Task: estimate the rev-vdW-DF2 result for SnGeSi₆ (#111).
Answer: conventional cell volume 180.1 Å³, number of formula units Z 1 and volume per atom 22.51 Å³

Q: What does LDA give for In₄AsN₂Sb (#25)?
A: The conventional cell volume (8 atoms) is 176.6 Å³.

Task: estimate the r²SCAN result for BaMn3Ge2 (P63/mmc).
Answer: conventional cell volume (12 atoms) 257.5 Å³

Task: estimate the r2SCAN+U result for K₃CoO₄ (#121).
Answer: conventional cell volume 288.0 Å³ and number of atoms in the cell 16